r2SCAN predicts that Co₂NiSi₄Ti [Pm] has a unit cell volume (Z = 1) of 99.88 Å³.

HSE12s gives Ge₄NiPd₅ [Pm] a unit cell volume (Z = 1) of 152.7 Å³.

PBE+U predicts that KFeZrF7 [Cmcm] has a volume of the conventional unit cell of 605.6 Å³, a number of formula units Z of 4 and a volume per atom of 15.14 Å³.

MACE-MPA-0 (machine-learned potential) predicts that Ag₂Al₂La [I4/mmm] has a conventional cell volume of 218.7 Å³, a number of atoms in the cell of 10 and a volume per atom of 21.87 Å³.

r²SCAN+rVV10 predicts that Ti2Sn [P63/mmc] has a unit cell volume (6 atoms) of 108.1 Å³.

LDA predicts that MgTe (magnesium telluride) [Cmc2₁] has a conventional cell volume of 260.2 Å³ and a number of formula units Z of 4.

PBE gives GaMgNaO₃ [C2/c] a unit cell volume (24 atoms) of 299.9 Å³.

r²SCAN+rVV10 predicts that AcBrGeMg [R3̄m] has a cell volume V (hexagonal axes) of 734.2 Å³ and a number of atoms in the cell of 24.

r²SCAN+rVV10 predicts that BrF₂ [P1] has a unit cell volume (Z = 2) of 109.1 Å³.

PET-OMAD-S (machine-learned potential) predicts that GaTa₃ [Cmcm] has a unit cell volume (16 atoms) of 269.8 Å³.

r²SCAN+U predicts that Li₂O₃V [Imm2] has a unit-cell volume (Z = 2) of 102.2 Å³ and a volume per atom of 8.520 Å³.

r2SCAN gives Hf₂N₂Th [R3̄m] a volume of the conventional unit cell (hexagonal axes) of 242.7 Å³ and a number of atoms in the cell of 15.

PBEsol predicts that C₃Nb₂Ta [Cmmm] has a cell volume V of 263.4 Å³, a number of atoms in the cell of 24 and a volume per atom of 10.98 Å³.

PET-OMat-S (machine-learned potential) predicts that Cd3HgZn2S6 [P3m1] has a unit cell volume (Z = 1) of 290.7 Å³ and a volume per atom of 24.23 Å³.

r²SCAN+D3 predicts that GaAlSb2Se6 [Pmn21] has a volume of the conventional unit cell (20 atoms) of 518.8 Å³.

r²SCAN+SOC gives BaInZn₃ [I4mm] a unit cell volume (10 atoms) of 238.7 Å³.

r²SCAN+D4 predicts that GaOCl (gallium oxychloride) [Pca2₁] has a cell volume (Z = 4) of 236.8 Å³.

PBEsol gives Co₆Pd [P3̄m1] a cell volume (Z = 2) of 155.0 Å³ and a volume per atom of 11.07 Å³.

r2SCAN gives CoNiTa₄ [I422] a unit cell volume of 184.4 Å³, a number of formula units Z of 2 and a volume per atom of 15.37 Å³.

r2SCAN predicts that rock-salt lead(II) selenide [Fm3̄m] has a cell volume V (Z = 4) of 235.7 Å³.

HSE06 predicts that AsBaMnNiSb [C222₁] (remark: doubtful) has a unit cell volume (20 atoms) of 487.1 Å³.

HSE06 gives ordered Ta₁.₅Nb₀.₅O₃ [P1̄] a unit-cell volume of 271.2 Å³, a number of atoms in the cell of 20 and a volume per atom of 13.56 Å³.

PBEsol predicts that Ag₃Ba₂LuO₆ [P4/mmm] has a unit-cell volume (Z = 1) of 198.3 Å³.

optB88-vdW gives Bi2Te3-type diindium tritelluride [R3̄m] a unit cell volume (hexagonal axes, Z = 3) of 487.6 Å³.

EAM (force field) predicts that CoFe₃Ni₄ [I4/mmm] has a conventional cell volume (16 atoms) of 179.6 Å³ and a volume per atom of 11.23 Å³.

r2SCAN predicts that La2GeSi [Cmc21] has a unit-cell volume of 421.8 Å³ and a number of formula units Z of 4.

PET-OMat-S (machine-learned potential) gives FeNiRh₂ [P6̄m2] a cell volume (Z = 1) of 50.12 Å³.

r²SCAN+rVV10 gives As₄NbRb₇ [Pmn2₁] a unit-cell volume (24 atoms) of 849.8 Å³.

r2SCAN predicts that La₂NNi₂O₃ [Fmmm] has a unit-cell volume of 419.4 Å³, a number of formula units Z of 4 and a volume per atom of 13.11 Å³.

r2SCAN gives CHf₄O₃ [Pm3̄m] a volume of the conventional unit cell (Z = 1) of 94.89 Å³.

r2SCAN predicts that C₃Ti₅W [P3m1] has a cell volume (9 atoms) of 116.7 Å³ and a volume per atom of 12.96 Å³.

PBE gives GeS₃Sn₄Te₂ [R3m] a unit cell volume (hexagonal axes) of 814.8 Å³, a number of formula units Z of 3 and a volume per atom of 27.16 Å³.